| formula | case | functional | acceptor charge transition level (CTL) of the defect above EV in DD-RSH-CAM [eV] |
|---|---|---|---|
| wurtzite-derived ZnSiN₂ | vacancy on the N sublattice (VN) | the study of a defect in DD-RSH-CAM (with r²SCAN+rVV10's lattice and size correction) | 4.57 |